First-principles data

Au2La3Ge2 (space group C2/m, No. 12) by r²SCAN (remark: metallic, and in good metals electrons carry most of the heat) => B/G 2.80, longitudinal wave velocity 3.47 km s⁻¹, v_t 1.71 km s⁻¹, average sound velocity 1.92 km s⁻¹, T_D 192 K, minimum lattice thermal conductivity 0.43 W/mK
Pd2Ni2Ti3Sb4 (space group Pm, No. 6) by r²SCAN (remark: metallic, and in good metals electrons carry most of the heat) => B/G 2.66, longitudinal wave velocity 4.68 km s⁻¹, v_t 2.34 km s⁻¹, average sound velocity 2.63 km s⁻¹, T_D 297 K, minimum lattice thermal conductivity 0.75 W/mK